Calculated properties

## tin iridium sulfide (SnIrS) (space group P2_1/c, #14)
r2SCAN meta-GGA results
conduction-band effective mass: 0.63 m₀